DFT results

Calculations on δ-ZnAu2(CN)4 in #15 with DFT-r2SCAN yield an elastic constant C44 of 17.8 GPa, an elastic constant C55 of 9.9 GPa, an elastic constant C66 of 2.6 GPa, an elastic constant C15 of -6.8 GPa, an elastic constant C25 of 2.0 GPa and an elastic constant C35 of -6.0 GPa.

Calculations on IrInGe in #129 with DFT-r2SCAN yield an elastic constant C11 of 179 GPa, an elastic constant C12 of 116 GPa, an elastic constant C13 of 118 GPa, an elastic constant C33 of 168 GPa, an elastic constant C44 of 22.5 GPa and an elastic constant C66 of 21.0 GPa.

Calculations on AgCd2GaS4 in Pmn21 with DFT-r2SCAN yield an elastic constant C44 of 15.6 GPa, an elastic constant C55 of 16.5 GPa and an elastic constant C66 of 17.7 GPa.

Calculations on ZrAgZnSn in #47 with DFT-r2SCAN yield an elastic constant C11 of 172 GPa, an elastic constant C12 of 89.0 GPa, an elastic constant C13 of 67.2 GPa, an elastic constant C22 of 172 GPa, an elastic constant C23 of 71.4 GPa and an elastic constant C33 of 147 GPa.

With DFT-r2SCAN, we obtain for MgPd5Bi in #123 an elastic constant C11 of 162 GPa, an elastic constant C12 of 102 GPa, an elastic constant C13 of 117 GPa, an elastic constant C33 of 166 GPa, an elastic constant C44 of 63.4 GPa and an elastic constant C66 of 63.9 GPa.

With r2SCAN+rVV10, we obtain for Ba2SnTe3 in #15 an elastic constant C44 of 7.5 GPa, an elastic constant C55 of 28.9 GPa, an elastic constant C66 of 6.5 GPa, an elastic constant C15 of -13.4 GPa, an elastic constant C25 of 0.1 GPa and an elastic constant C35 of 14.0 GPa.

Calculations on C16H24Br2O8 in P-1 with r2SCAN+rVV10 yield an elastic constant C11 of 18.7 GPa, an elastic constant C12 of 10.8 GPa, an elastic constant C13 of 10.6 GPa, an elastic constant C22 of 22.4 GPa, an elastic constant C23 of 8.4 GPa and an elastic constant C33 of 27.0 GPa.

Calculations on Nb5Si4 in #92 with DFT-r2SCAN yield an elastic constant C11 of 314 GPa, an elastic constant C12 of 149 GPa, an elastic constant C13 of 123 GPa, an elastic constant C33 of 334 GPa, an elastic constant C44 of 93.4 GPa and an elastic constant C66 of 124 GPa.

With DFT-r2SCAN, we obtain for SrFeNiP2 in #119 an elastic constant C11 of 179 GPa, an elastic constant C12 of 24.5 GPa, an elastic constant C13 of 55.2 GPa, an elastic constant C33 of 96.2 GPa, an elastic constant C44 of 41.4 GPa and an elastic constant C66 of 52.6 GPa.

With DFT-r2SCAN, we obtain for Ca2Rh5B4 in #69 an elastic constant C44 of 74.8 GPa, an elastic constant C55 of 83.4 GPa and an elastic constant C66 of 74.2 GPa.

Calculations on Ti2NiRuSb2 in #122 with DFT-r2SCAN yield an elastic constant C11 of 242 GPa, an elastic constant C12 of 103 GPa, an elastic constant C13 of 102 GPa, an elastic constant C33 of 239 GPa, an elastic constant C44 of 69.3 GPa and an elastic constant C66 of 68.3 GPa.

With DFT-r2SCAN, we obtain for Sc2AsSe in P4/mmm an elastic constant C11 of 166 GPa, an elastic constant C12 of 76.1 GPa, an elastic constant C13 of 30.9 GPa, an elastic constant C33 of 214 GPa, an elastic constant C44 of 46.7 GPa and an elastic constant C66 of 90.0 GPa.

With r2SCAN+rVV10, we obtain for Na3BiO(OH)4·2H2O in #2 an elastic constant C11 of 76.8 GPa, an elastic constant C12 of 29.2 GPa, an elastic constant C13 of 14.7 GPa, an elastic constant C22 of 79.9 GPa, an elastic constant C23 of 14.0 GPa and an elastic constant C33 of 50.6 GPa.

Calculations on Ba2CaSb2 in #72 with r2SCAN+rVV10 yield an elastic constant C44 of 12.5 GPa, an elastic constant C55 of 16.6 GPa and an elastic constant C66 of 10.7 GPa.

Calculations on SrAg4Ge2 in #65 with DFT-r2SCAN yield an elastic constant C11 of 118 GPa, an elastic constant C12 of 65.4 GPa, an elastic constant C13 of 30.8 GPa, an elastic constant C22 of 108 GPa, an elastic constant C23 of 65.5 GPa and an elastic constant C33 of 117 GPa.

Calculations on Co2P2O7 in #2 with r2SCAN+U yield an elastic constant C24 of -2.9 GPa, an elastic constant C25 of 14.3 GPa, an elastic constant C26 of 23.9 GPa, an elastic constant C34 of 21.6 GPa, an elastic constant C35 of 19.0 GPa and an elastic constant C36 of 10.1 GPa.